| Formula | Symmetry | Method | Unit cell volume [Å³] | Number of atoms in the cell |
|---|---|---|---|---|
| Ta | Im-3m | DFT-PBEsol | 35.26 | 2 |